Co₂GeS₄ [Fd3̄m, cubic] by r2SCAN meta-GGA → absorption cross section per unit volume of a small sphere in water from 400 to 700 nm 16 μm²/μm³, absorption cross section per unit volume of a small sphere in water from 700 to 1350 nm 9.3 μm²/μm³
Co₂Ga₂Zn [P4/mbm, tetragonal] by r2SCAN meta-GGA → absorption cross section per unit volume of a small sphere in water from 400 to 700 nm 13 μm²/μm³, absorption cross section per unit volume of a small sphere in water from 700 to 1350 nm 6.3 μm²/μm³
Ti2Pt9Sn [P4/mmm] by r2SCAN meta-GGA → absorption cross section per unit volume of a small sphere in water from 400 to 700 nm 7.0 μm²/μm³, absorption cross section per unit volume of a small sphere in water from 700 to 1350 nm 2.8 μm²/μm³
Bi₂Tl [P6/mmm, hexagonal] by r²SCAN+rVV10 → absorption cross section per unit volume of a small sphere in water from 400 to 700 nm 14 μm²/μm³, absorption cross section per unit volume of a small sphere in water from 700 to 1350 nm 3.1 μm²/μm³
Cu2HfGe [Cmcm] by r2SCAN meta-GGA → absorption cross section per unit volume of a small sphere in water from 400 to 700 nm 12 μm²/μm³, absorption cross section per unit volume of a small sphere in water from 700 to 1350 nm 4.0 μm²/μm³
AlB2-type B₂U by r2SCAN meta-GGA → absorption cross section per unit volume of a small sphere in water from 400 to 700 nm 12 μm²/μm³, absorption cross section per unit volume of a small sphere in water from 700 to 1350 nm 3.7 μm²/μm³
Co₂CuGa₃ [P4/mmm, tetragonal] by r2SCAN meta-GGA → absorption cross section per unit volume of a small sphere in water from 400 to 700 nm 16 μm²/μm³, absorption cross section per unit volume of a small sphere in water from 700 to 1350 nm 6.3 μm²/μm³
PSSb₂Y₄ [P2/m, monoclinic] by r²SCAN+rVV10 → absorption cross section per unit volume of a small sphere in water from 400 to 700 nm 12 μm²/μm³, absorption cross section per unit volume of a small sphere in water from 700 to 1350 nm 7.2 μm²/μm³
AuCa₃Ge₃ [C2/m, monoclinic] by r2SCAN meta-GGA → absorption cross section per unit volume of a small sphere in water from 400 to 700 nm 11 μm²/μm³, absorption cross section per unit volume of a small sphere in water from 700 to 1350 nm 6.4 μm²/μm³
Al₃Hf₂Mg [P6₃/mmc, hexagonal] by r2SCAN meta-GGA → absorption cross section per unit volume of a small sphere in water from 400 to 700 nm 12 μm²/μm³, absorption cross section per unit volume of a small sphere in water from 700 to 1350 nm 4.1 μm²/μm³
Au₂Cu₅Pd₄ [C2/m, monoclinic] by r2SCAN meta-GGA → absorption cross section per unit volume of a small sphere in water from 400 to 700 nm 20 μm²/μm³, absorption cross section per unit volume of a small sphere in water from 700 to 1350 nm 4.7 μm²/μm³
Y4Pt3Si [Pmm2] by r2SCAN meta-GGA → absorption cross section per unit volume of a small sphere in water from 400 to 700 nm 18 μm²/μm³, absorption cross section per unit volume of a small sphere in water from 700 to 1350 nm 6.2 μm²/μm³
HfPd6Au2 [C2/m] by r2SCAN meta-GGA → absorption cross section per unit volume of a small sphere in water from 400 to 700 nm 16 μm²/μm³, absorption cross section per unit volume of a small sphere in water from 700 to 1350 nm 4.3 μm²/μm³
Y2AuIn [Fm-3m] by r2SCAN meta-GGA → absorption cross section per unit volume of a small sphere in water from 400 to 700 nm 17 μm²/μm³, absorption cross section per unit volume of a small sphere in water from 700 to 1350 nm 8.0 μm²/μm³
PrNi2Sb2 [I4/mmm] by r2SCAN meta-GGA → absorption cross section per unit volume of a small sphere in water from 400 to 700 nm 19 μm²/μm³, absorption cross section per unit volume of a small sphere in water from 700 to 1350 nm 6.1 μm²/μm³
AuAlBi [P4/nmm] by r2SCAN meta-GGA → absorption cross section per unit volume of a small sphere in water from 400 to 700 nm 9.9 μm²/μm³, absorption cross section per unit volume of a small sphere in water from 700 to 1350 nm 3.1 μm²/μm³
perovskite-type BLaRh₃ by r2SCAN meta-GGA → absorption cross section per unit volume of a small sphere in water from 400 to 700 nm 12 μm²/μm³, absorption cross section per unit volume of a small sphere in water from 700 to 1350 nm 3.8 μm²/μm³
AlCFeY₂ [P4/mmm, tetragonal] by r2SCAN meta-GGA → absorption cross section per unit volume of a small sphere in water from 400 to 700 nm 14 μm²/μm³, absorption cross section per unit volume of a small sphere in water from 700 to 1350 nm 6.6 μm²/μm³
BaMg₄Si₂ [Cmmm, orthorhombic] by r2SCAN meta-GGA → absorption cross section per unit volume of a small sphere in water from 400 to 700 nm 12 μm²/μm³, absorption cross section per unit volume of a small sphere in water from 700 to 1350 nm 4.4 μm²/μm³
Pd₅Sn₂Sr [Immm, orthorhombic] by r2SCAN meta-GGA → absorption cross section per unit volume of a small sphere in water from 400 to 700 nm 24 μm²/μm³, absorption cross section per unit volume of a small sphere in water from 700 to 1350 nm 5.6 μm²/μm³
InSSeZr [R3m, rhombohedral] by r2SCAN meta-GGA → absorption cross section per unit volume of a small sphere in water from 400 to 700 nm 15 μm²/μm³, absorption cross section per unit volume of a small sphere in water from 700 to 1350 nm 13 μm²/μm³
Pd15InBi4 [P4/mmm] by r2SCAN meta-GGA → absorption cross section per unit volume of a small sphere in water from 400 to 700 nm 13 μm²/μm³, absorption cross section per unit volume of a small sphere in water from 700 to 1350 nm 3.3 μm²/μm³
AgS₂Sc₄ [Cmcm, orthorhombic] by r2SCAN meta-GGA → absorption cross section per unit volume of a small sphere in water from 400 to 700 nm 25 μm²/μm³, absorption cross section per unit volume of a small sphere in water from 700 to 1350 nm 7.8 μm²/μm³
AgAu₃Zn₄ [R3̄m, rhombohedral] by r2SCAN meta-GGA → absorption cross section per unit volume of a small sphere in water from 400 to 700 nm 18 μm²/μm³, absorption cross section per unit volume of a small sphere in water from 700 to 1350 nm 1.1 μm²/μm³